Simulation summary

tetragonal Co₂ZnTi₃ (P4/mmm) by r²SCAN -> volume of the unit cell 81.70 Å³, number of atoms in the cell 6
ferroelectric lithium niobate by GGA-PBEsol -> cell volume V (hexagonal axes, Z = 6) 317.9 Å³, volume per atom 10.60 Å³
rhombohedral Cr₃MgRb₃CsCl₁₂ (R3̄) by r2SCAN+rVV10 -> volume of the unit cell (hexagonal axes, 60 atoms) 1483 Å³
monoclinic TaMnNaO₅ (C2/c) by PBE+U -> volume of the conventional unit cell (32 atoms) 439.7 Å³, volume per atom 13.74 Å³
rock-salt AgF (Fm-3m) by GGA-PBEsol -> unit cell volume 116.2 Å³, number of atoms in the cell 8
trigonal ordered Al₀.₈₇₅In₀.₁₂₅N (P3̄m1) by MACE-MPA-0 (machine-learned potential) -> conventional cell volume (16 atoms) 145.6 Å³, volume per atom 9.102 Å³
trigonal AlGa₂As₃ (P3m1) by GGA-PBE -> conventional cell volume 142.0 Å³, number of atoms in the cell 6, volume per atom 23.67 Å³
trigonal WVTi (P3m1) by TM -> unit cell volume (Z = 1) 45.52 Å³
tetragonal AlIn₂Hf (I4̄m2) by r2SCAN-L -> unit cell volume 164.0 Å³, number of atoms in the cell 8
rhombohedral PdRhO₂ (R3̄m) by HISS+SOC -> conventional cell volume (hexagonal axes, Z = 3) 141.7 Å³
orthorhombic Cu₄Y₃Si₄ (Immm) by r²SCAN -> unit cell volume 368.3 Å³, number of formula units Z 2
orthorhombic ZnPtSr (Cmcm) by r²SCAN -> volume of the conventional unit cell 262.3 Å³, number of formula units Z 4